Calculated properties

Formula  Symmetry  Functional  Distance to the convex hull [meV/atom]  Cohesion energy [eV atom⁻¹]  Electronic density of states at the Fermi level N(E_F) [per eV per atom]  Unenhanced Sommerfeld coefficient γ [mJ/(mol K²)]  ρ [g cm⁻³]  Formation energy E_f calculated with spin–orbit coupling (SOC) [eV atom⁻¹]
Sr₂Pt₂Ga₃Sn  Cm, no. 8  DFT (r2SCAN)  41  4.14  0.41  7.68  8.26  -0.790